Calculated properties

[HSE06, as a correction to r2SCAN+rVV10] K2LuHfO3N(001) (space group Pnma, #62): surface HSE06 ionisation potential (IP) = 1.74 eV, surface electron affinity χ calculated with HSE06 = -2.32 eV